| Compound | Space group | Case | Theory | Remark | Result |
|---|---|---|---|---|---|
| SrAl(PO4)2 | P-3m1, No. 164 | - | HSE06 | - | calculated band gap 0.00 eV |
| CaCdAsH | P63mc, No. 186 | - | r²SCAN | - | density 4.687 g/cm³; mean distance to the nearest neighbour 2.229 Å; lattice constant a 4.349 Å; lattice constant c 9.881 Å; mean distance from the As site to its 3 nearest neighbours 2.653 Å |
| CdAs2O6 | P-31m, No. 162 | at 600 K | r²SCAN | - | median speed (heat carriers along the worst direction) 2.2 km/s; median lifetime (heat carriers along the worst direction) 5.4 ps |
| TaW4Mo | P-3m1, No. 164 | - | r²SCAN | metallic, and in good metals electrons carry most of the heat | electronic thermal conductivity by Wiedemann Franz at 300 K 160 W/(m K); bulk over shear modulus 2.11; longitudinal sound speed 5.25 km/s; transverse sound speed 2.83 km/s; mean sound speed 3.16 km/s; Debye temperature 373 K; minimum lattice thermal conductivity 0.95 W/(m K) |
| TlPbNpBr6 | Cc | - | r2SCAN+rVV10 | - | net magnetic moment 0.00 μB/atom |
| Fd-3m ScNi2 (111)/F-43m CdSe (110) interface | - | - | r2SCAN+rVV10 | this method failed a lab check: work of separation | work of separation 2.04 J/m² |
| In2Te3 | Imm2, No. 44 | - | BEEF-vdW | - | energy relative to the F-43m structure -37.65 meV/atom |
| PdTi3Se6 | R-3, No. 148 | - | r²SCAN | - | volume 20.7 Å³/atom |
| Sr2Cu5Ga4 | Fmmm, No. 69 | - | r²SCAN | - | field gradient Vzz (Sr) -4.06 ×10²¹ V/m²; field gradient's asymmetry (Sr) 0.96; quadrupole coupling size (Sr) 30.0 MHz; highest NQR line (Sr) 4.60 MHz; field gradient Vzz (Ga) -7.97 ×10²¹ V/m²; field gradient's asymmetry (Ga) 0.31 |
| Mg2SnSe4 | Pnma | - | HSE06 | - | formation energy -0.98 eV/atom |
| Rb2Pu3S6 | C2/m, No. 12 | - | r2SCAN+rVV10 | - | formation energy -1.92 eV/atom |
| HfPd2Zn2 | C2/c | - | r²SCAN | - | plasma frequency 3.15 eV; rms Fermi velocity 4.11 ×10⁵ m/s; resistivity times mean free path 22.0 ×10⁻¹⁶ Ω m²; lowest plasma frequency 2.81 eV; highest plasma frequency 3.36 eV; resistivity times mean free path along best axis 19.6 ×10⁻¹⁶ Ω m² |
| rhombohedral KNbO3 | R3m | electrons | HSE06 + spin-orbit coupling | - | Seebeck coefficient at 600 K (doping 1e+18 per cm³) -701 μV/K; Seebeck coefficient at 600 K (doping 1e+19 per cm³) -503 μV/K; Seebeck coefficient at 600 K (doping 1e+20 per cm³) -310 μV/K; Seebeck coefficient at 600 K (doping 1e+21 per cm³) -145 μV/K |
| P63/mmc Co (0001)/P63/mmc WS2 (0001) interface | - | - | r2SCAN+rVV10 | this method failed a lab check: work of separation | work of separation 0.95 J/m² |
| Pd8Al2Te | C2/m, No. 12 | - | r²SCAN | - | interband ε2 (0.5 eV) 64; interband ε2 (0.75 eV) 41; interband ε2 (1 eV) 29; interband ε2 (1.25 eV) 24; interband ε2 (1.5 eV) 23; interband ε2 (2 eV) 17 |
| GeSbSe glass (atomic ratio Ge:Sb:Se = 17:50:33) | - | - | r2SCAN+rVV10 | a learned potential made the glass; its conductivities tend to be high | Cahill-Pohl minimum thermal conductivity at 300 K 0.30 W/(m K); Cahill-Pohl minimum thermal conductivity at high temperature 0.30 W/(m K); longitudinal speed of sound 2.52 km/s; transverse speed of sound 1.38 km/s |